Calculated properties

cubic Mo6RhNi (Pm-3) | SevenNet-0 (machine-learned potential) | unit cell volume (Z = 1): 122.2 Å³
WMoRuNi (Pmm2) | PBEsol | unit cell volume (4 atoms): 54.90 Å³
orthorhombic TiSi2O6 (C222) | CHGNet 0.3.0 (machine-learned potential) | volume of the conventional unit cell: 289.1 Å³ | number of formula units Z: 2 | volume per atom: 16.06 Å³
orthorhombic MnNiGe | r2SCAN | volume of the unit cell (12 atoms): 158.0 Å³ | volume per atom: 13.17 Å³
TiW2O6 (Pmn21) | r²SCAN+U | unit-cell volume (72 atoms): 810.7 Å³
tetragonal UNiBi2 (P4/nmm) | PBEsol | cell volume V: 179.6 Å³ | number of formula units Z: 2 | volume per atom: 22.45 Å³
Ni3HfO5 (P21/c) | r²SCAN+U | unit-cell volume (Z = 8): 747.4 Å³
monoclinic AsSe2 (C2/m) | LDA | volume of the unit cell: 287.5 Å³ | number of atoms in the cell: 12
rhombohedral Sc4CdCu2Zn (R-3m) | PET-MAD-S 1.6 (machine-learned potential) | conventional cell volume (hexagonal axes): 444.2 Å³ | number of formula units Z: 3
tetragonal La3Ga (I4/mmm) | r2SCAN | unit cell volume (Z = 2): 238.2 Å³ | volume per atom: 29.78 Å³
cubic LiTl (Pm-3m) | r2SCAN | unit cell volume (Z = 1): 41.17 Å³
tetragonal GaP (P42/mnm) | PET-OMat-S+D3(BJ) (machine-learned potential) | cell volume: 170.4 Å³ | number of atoms in the cell: 8 | volume per atom: 21.31 Å³